Task: estimate the r²SCAN+rVV10 result for sodium hexahydroxogermanate (space group P-3).
Answer: net magnetisation 0.00 μB per formula unit

Q: What does r²SCAN+rVV10 give for C12H8MnN10 (space group P-1)?
A: The net magnetisation is 0.00 μB per formula unit.

Task: estimate the rVV10 result for UAg2 (space group Cmcm) (remark: another spin order may be lower).
Answer: net magnetisation 3.14 μB per formula unit

Q: What does rev-vdW-DF2 give for Sn3TeS2 (space group P-3m1)?
A: The net magnetisation is 0.00 μB per formula unit.

Task: estimate the r²SCAN+U result for Li10Fe9O19 (space group C2/m).
Answer: net magnetisation 0.00 μB per formula unit

Q: What does DFT (r2SCAN) give for GdBiS3 (space group Cm) (remark: another spin order may be lower)?
A: The net magnetisation is 7.0 μB per formula unit.

Task: estimate the DFT (LDA) result for VSn3S4Se4 (space group P-3m1) (remark: another spin order may be lower).
Answer: net magnetisation 1.07 μB per formula unit

Task: estimate the DFT (PBE) result for BeB5P3 (space group P3m1).
Answer: net magnetisation 0.00 μB per formula unit

Task: estimate the PW91 result for Fe2Mn (space group P-3m1) (remark: not the ground state; doubtful).
Answer: net magnetisation 0.00 μB per formula unit

Task: estimate the DFT (r2SCAN) result for Lu2Pd2Sn (space group P4/mbm).
Answer: net magnetisation 0.00 μB per formula unit

Q: What does DFT (PBEsol) give for cubic barium zirconate?
A: The net magnetisation is 0.00 μB per formula unit.

Task: estimate the r²SCAN+rVV10 result for InSbSe2 (space group R-3m).
Answer: net magnetisation 0.00 μB per formula unit